DFT results

Compound & Symmetry & Method & Remark & Magnetic moment per formula unit [μB] \\
\hline
Mo9O25P & P1, triclinic & r2SCAN+U & - & 0.00 \\
B2IrV2 & Pnnm, orthorhombic & DFT (r2SCAN) & - & 0.00 \\
CrRu4V3 & Im-3m, cubic & DFT (r2SCAN) & - & 4.58 \\
N32Sr32TaV7 & P1, triclinic & DFT (r2SCAN) & - & 0.00 \\
Be5Hf2LaY & P-3m1, trigonal & DFT (r2SCAN) & - & 0.00 \\
Fe5Co3 & Im-3m & DFT (r2SCAN) & - & 19.03 \\
U4ZrTi & Pmmm & DFT (r2SCAN) & - & 0.00 \\
Al3Co3Si4 & Im-3m, cubic & DFT (r2SCAN) & - & 0.00 \\
AuHfInO5 & P212121, orthorhombic & DFT (r2SCAN) & - & 0.00 \\
Ag2PtS4Zn & P1, triclinic & r2SCAN+rVV10 & - & 0.00 \\
Ca2CoO3 & P-3m1, trigonal & hybrid DFT (HSE06) & another spin order may be lower & 3.0 \\
KSc2Zr2C3F2 & R-3m & r2SCAN+rVV10 & - & 0.00 \\
Cu2Ge3O8 & C2/m, monoclinic & r2SCAN+rVV10 & - & 0.00 \\
Sr2MgMoO6 & I4/m & DFT-PBE & - & 0.00 \\
B6Er2Mn3Ru4 & R-3m, rhombohedral & DFT (r2SCAN) & 4f moments left out & 0.00 \\
In2PbS4 & Pnma, orthorhombic & r2SCAN+rVV10 & - & 0.00 \\